Co₂₀Mn₃B₆ (Fm3̄m) / r2SCAN meta-GGA / nearest neighbours (Co–B) 2.07 Å / nearest neighbours (Mn–Co) 2.41 Å
disodium tellurate (Pbcn), hole transport / HSE06+SOC (remark: The holes are so heavy that they may hop rather than move in bands, which the calculation assumes) / Seebeck coefficient at 600 K (doping 1e+18 per cm³) 784 μV/K / Seebeck coefficient at 600 K (doping 1e+19 per cm³) 586 μV/K / Seebeck coefficient at 600 K (doping 1e+20 per cm³) 388 μV/K / Seebeck coefficient at 600 K (doping 1e+21 per cm³) 195 μV/K